Computed values

When defect chalcopyrite CdAl2Se4 in I-4 is calculated with r²SCAN+rVV10, the phonon entropy at 50 K is 34.3 J/(mol K), the phonon entropy at 100 K is 89.6 J/(mol K), the phonon entropy at 200 K is 176.4 J/(mol K), the phonon entropy at 298 K is 238.0 J/(mol K), the phonon entropy at 600 K is 354.2 J/(mol K) and the phonon entropy at 1000 K is 441.7 J/(mol K). We ran r2SCAN on trigonal LaRhIrO6 in P-31c and found that its phonon entropy at 50 K is 18.0 J/(mol K), its phonon entropy at 100 K is 53.1 J/(mol K), its phonon entropy at 200 K is 124.2 J/(mol K), its phonon entropy at 298 K is 186.3 J/(mol K), its phonon entropy at 600 K is 321.3 J/(mol K) and its phonon entropy at 1000 K is 431.1 J/(mol K). When orthorhombic Ag2SnSe2S in Cmc21 is calculated with r²SCAN+rVV10, the phonon entropy at 50 K is 63.0 J/(mol K), the phonon entropy at 100 K is 124.2 J/(mol K), the phonon entropy at 200 K is 210.0 J/(mol K), the phonon entropy at 298 K is 265.8 J/(mol K), the phonon entropy at 600 K is 367.8 J/(mol K) and the phonon entropy at 1000 K is 443.4 J/(mol K). When hexagonal Cs3Al2F9 in P63/mmc is calculated with r2SCAN, the phonon entropy at 50 K is 63 J/(mol K), the phonon entropy at 100 K is 153 J/(mol K), the phonon entropy at 200 K is 297 J/(mol K), the phonon entropy at 298 K is 406 J/(mol K), the phonon entropy at 600 K is 626 J/(mol K) and the phonon entropy at 1000 K is 798 J/(mol K).